DFT results

Q: What does r2SCAN give for V2Ga5 in P4/mbm, no. 127?
A: The field gradient Vzz (V) is -2.92 ×10²¹ V/m², the field gradient's asymmetry (V) is 0.69, the quadrupole coupling size (V) is 3.67 MHz and the highest NQR line (V) is 0.746 MHz.

Q: What does r2SCAN+rVV10 give for C4H7N3O5S in Cc, no. 9?
A: The field gradient Vzz (S) is 4.70 ×10²¹ V/m², the field gradient's asymmetry (S) is 0.13, the quadrupole coupling size (S) is 7.88 MHz and the highest NQR line (S) is 3.95 MHz.

Task: estimate the r2SCAN+rVV10 result for CaYbBr4 in Cmmm, no. 65.
Answer: field gradient Vzz (Ca) -0.50 ×10²¹ V/m², field gradient's asymmetry (Ca) 0.17, quadrupole coupling size (Ca) 0.497 MHz, highest NQR line (Ca) 0.106 MHz, field gradient Vzz (Yb) -2.00 ×10²¹ V/m² and field gradient's asymmetry (Yb) 0.97

Task: estimate the r2SCAN+rVV10 result for Tl2AgBiCl6 in P2_1/c, no. 14.
Answer: field gradient Vzz (Tl) -3.08 ×10²¹ V/m², field gradient's asymmetry (Tl) 0.39, field gradient Vzz (Ag) 1.42 ×10²¹ V/m², field gradient's asymmetry (Ag) 0.81, field gradient Vzz (Bi) 1.12 ×10²¹ V/m² and field gradient's asymmetry (Bi) 0.87

Q: What does r2SCAN+rVV10 give for HgCdTe2 in P-4m2?
A: The field gradient Vzz (Cd) is 0.23 ×10²¹ V/m², the field gradient's asymmetry (Cd) is 0.00, the field gradient Vzz (Te) is 7.99 ×10²¹ V/m² and the field gradient's asymmetry (Te) is 0.99.

Q: What does r2SCAN give for MgAu2Sb in P4/mmm, no. 123?
A: The field gradient Vzz (Mg) is -0.50 ×10²¹ V/m², the field gradient's asymmetry (Mg) is 0.04, the quadrupole coupling size (Mg) is 2.42 MHz, the highest NQR line (Mg) is 0.727 MHz, the field gradient Vzz (Sb) is -29.1 ×10²¹ V/m² and the field gradient's asymmetry (Sb) is 0.03.

Q: What does r2SCAN give for WMoSi4 in P4/mmm?
A: The field gradient Vzz (W) is -17.1 ×10²¹ V/m², the field gradient's asymmetry (W) is 0.00, the field gradient Vzz (Mo) is -6.99 ×10²¹ V/m², the field gradient's asymmetry (Mo) is 0.00, the quadrupole coupling size (Mo) is 3.72 MHz and the highest NQR line (Mo) is 1.11 MHz.

Task: estimate the r2SCAN+rVV10 result for Sr2SnSe4 in Ama2, no. 40.
Answer: field gradient Vzz (Sn) 3.53 ×10²¹ V/m² and field gradient's asymmetry (Sn) 0.38

Q: What does r2SCAN+rVV10 give for C13H11Br2NO in P-1, no. 2?
A: The field gradient Vzz (O) is -14.0 ×10²¹ V/m², the field gradient's asymmetry (O) is 0.81, the quadrupole coupling size (O) is 8.66 MHz, the highest NQR line (O) is 2.37 MHz, the field gradient Vzz (N) is -2.14 ×10²¹ V/m² and the field gradient's asymmetry (N) is 0.35.

Task: estimate the r2SCAN result for SrLa2O4 in Pnma.
Answer: field gradient Vzz (Sr) 4.65 ×10²¹ V/m², field gradient's asymmetry (Sr) 0.35, quadrupole coupling size (Sr) 34.3 MHz and highest NQR line (Sr) 5.65 MHz

Task: estimate the r2SCAN result for Mn6Ni16As7 in Fm-3m, no. 225.
Answer: field gradient Vzz (Mn) 1.22 ×10²¹ V/m², field gradient's asymmetry (Mn) 0.00, quadrupole coupling size (Mn) 9.71 MHz and highest NQR line (Mn) 2.91 MHz

Task: estimate the r2SCAN result for Y2CoPt in Pmc2_1, no. 26.
Answer: field gradient Vzz (Co) 1.88 ×10²¹ V/m², quadrupole coupling size (Co) 19.1 MHz and highest NQR line (Co) 4.08 MHz

Task: estimate the r2SCAN result for LaScAl6 in P-6m2, no. 187.
Answer: field gradient Vzz (La) 2.81 ×10²¹ V/m², field gradient's asymmetry (La) 0.00, quadrupole coupling size (La) 14.0 MHz, highest NQR line (La) 3.00 MHz, field gradient Vzz (Sc) 0.47 ×10²¹ V/m² and field gradient's asymmetry (Sc) 0.00

Task: estimate the r2SCAN+rVV10 result for La4SiAsS2 in P2/m, no. 10.
Answer: field gradient Vzz (Si) 0.28 ×10²¹ V/m², field gradient's asymmetry (Si) 0.52, field gradient Vzz (As) 1.70 ×10²¹ V/m², field gradient's asymmetry (As) 0.41, quadrupole coupling size (As) 12.8 MHz and highest NQR line (As) 6.57 MHz

Task: estimate the r2SCAN+U result for ZnNiAs2O7 in P2_1/c, no. 14.
Answer: field gradient Vzz (Zn) -2.84 ×10²¹ V/m², field gradient's asymmetry (Zn) 0.76, quadrupole coupling size (Zn) 8.39 MHz, highest NQR line (Zn) 2.31 MHz, field gradient Vzz (Ni) 6.68 ×10²¹ V/m² and field gradient's asymmetry (Ni) 0.28

Q: What does r2SCAN give for Zn3GaAl3 in P6_3/m, no. 176?
A: The field gradient Vzz (Zn) is -1.41 ×10²¹ V/m², the field gradient's asymmetry (Zn) is 0.49, the quadrupole coupling size (Zn) is 4.16 MHz, the highest NQR line (Zn) is 1.20 MHz, the field gradient Vzz (Ga) is -0.24 ×10²¹ V/m² and the field gradient's asymmetry (Ga) is 0.00.

Task: estimate the r2SCAN+rVV10 result for Fr2KScBr6 in Fm-3m, no. 225.
Answer: field gradient Vzz (Fr) 0.00 ×10²¹ V/m², field gradient Vzz (K) 0.00 ×10²¹ V/m², field gradient Vzz (Sc) 0.00 ×10²¹ V/m², field gradient Vzz (Br) 10.5 ×10²¹ V/m², field gradient's asymmetry (Br) 0.00 and quadrupole coupling size (Br) 78.5 MHz

Q: What does r2SCAN give for type III KGdP4O12?
A: The field gradient Vzz (K) is 2.38 ×10²¹ V/m², the field gradient's asymmetry (K) is 0.73, the quadrupole coupling size (K) is 3.47 MHz, the highest NQR line (K) is 1.88 MHz, the field gradient Vzz (Gd) is 4.72 ×10²¹ V/m² and the field gradient's asymmetry (Gd) is 0.73.

Task: estimate the r2SCAN result for LaPd5As2 in Immm, no. 71.
Answer: field gradient Vzz (La) -4.72 ×10²¹ V/m², field gradient's asymmetry (La) 0.11, quadrupole coupling size (La) 23.5 MHz, highest NQR line (La) 5.04 MHz, field gradient Vzz (As) -7.00 ×10²¹ V/m² and field gradient's asymmetry (As) 0.88

Q: What does r2SCAN give for delafossite AgAlO2 in R-3m, no. 166?
A: The field gradient Vzz (O) is 3.90 ×10²¹ V/m², the field gradient's asymmetry (O) is 0.00, the quadrupole coupling size (O) is 2.41 MHz and the highest NQR line (O) is 0.724 MHz.

Task: estimate the r2SCAN result for Mg4Cu2In3 in C2/m, no. 12.
Answer: field gradient Vzz (Cu) -0.93 ×10²¹ V/m², field gradient's asymmetry (Cu) 0.63, quadrupole coupling size (Cu) 4.94 MHz and highest NQR line (Cu) 2.63 MHz

Q: What does r2SCAN+rVV10 give for C15H11Br2CuN2O in P-1, no. 2?
A: The field gradient Vzz (Cu) is -4.83 ×10²¹ V/m², the field gradient's asymmetry (Cu) is 0.47, the quadrupole coupling size (Cu) is 25.7 MHz, the highest NQR line (Cu) is 13.3 MHz, the field gradient Vzz (O) is -12.9 ×10²¹ V/m² and the field gradient's asymmetry (O) is 0.28.

Q: What does r2SCAN give for SmZrF7 in P2_1, no. 4?
A: The field gradient Vzz (Zr) is 1.87 ×10²¹ V/m², the field gradient's asymmetry (Zr) is 0.77, the quadrupole coupling size (Zr) is 7.94 MHz and the highest NQR line (Zr) is 2.18 MHz.

Task: estimate the r2SCAN result for Li2ScAsSe4 in P2/m, no. 10.
Answer: field gradient Vzz (Sc) -0.32 ×10²¹ V/m², field gradient's asymmetry (Sc) 0.72, quadrupole coupling size (Sc) 1.72 MHz, highest NQR line (Sc) 0.349 MHz, field gradient Vzz (As) 1.39 ×10²¹ V/m² and field gradient's asymmetry (As) 0.62

Task: estimate the r2SCAN+rVV10 result for La2YBi3 in I4/mmm, no. 139.
Answer: field gradient Vzz (La) 1.32 ×10²¹ V/m², field gradient's asymmetry (La) 0.00, quadrupole coupling size (La) 6.59 MHz, highest NQR line (La) 1.41 MHz, field gradient Vzz (Y) -2.32 ×10²¹ V/m² and field gradient's asymmetry (Y) 0.00

Q: What does r2SCAN give for Zr2Mo3Ge4 in P2_1/c, no. 14?
A: The field gradient Vzz (Zr) is -1.72 ×10²¹ V/m², the field gradient's asymmetry (Zr) is 0.33, the quadrupole coupling size (Zr) is 7.32 MHz and the highest NQR line (Zr) is 2.15 MHz.

Task: estimate the r2SCAN+U+rVV10 result for C2H14F4N2O2V in P-1.
Answer: field gradient Vzz (V) 3.52 ×10²¹ V/m², field gradient's asymmetry (V) 0.06, quadrupole coupling size (V) 4.42 MHz and highest NQR line (V) 0.947 MHz

Task: estimate the r2SCAN+rVV10 result for CsYZnSe3 in Cmcm.
Answer: field gradient Vzz (Zn) -3.83 ×10²¹ V/m², field gradient's asymmetry (Zn) 0.20, quadrupole coupling size (Zn) 11.3 MHz and highest NQR line (Zn) 3.36 MHz

Task: estimate the r2SCAN result for MnPtGa in P-6m2.
Answer: field gradient Vzz (Ga) 14.4 ×10²¹ V/m², field gradient's asymmetry (Ga) 0.00, quadrupole coupling size (Ga) 59.5 MHz and highest NQR line (Ga) 29.8 MHz

Task: estimate the r2SCAN result for In2Nb3F9 in C2/m, no. 12.
Answer: field gradient Vzz (In) -6.38 ×10²¹ V/m², field gradient's asymmetry (In) 0.52, quadrupole coupling size (In) 119 MHz and highest NQR line (In) 19.4 MHz

Q: What does r2SCAN give for Hf2TaC3 in Pnma, no. 62?
A: The field gradient Vzz (Ta) is 6.21 ×10²¹ V/m², the field gradient's asymmetry (Ta) is 0.89, the quadrupole coupling size (Ta) is 476 MHz and the highest NQR line (Ta) is 93.3 MHz.

Q: What does r2SCAN give for SrMgSi2 in Pnma, no. 62?
A: The field gradient Vzz (Sr) is -2.96 ×10²¹ V/m², the field gradient's asymmetry (Sr) is 0.77, the quadrupole coupling size (Sr) is 21.8 MHz, the highest NQR line (Sr) is 3.45 MHz, the field gradient Vzz (Mg) is 0.61 ×10²¹ V/m² and the field gradient's asymmetry (Mg) is 0.94.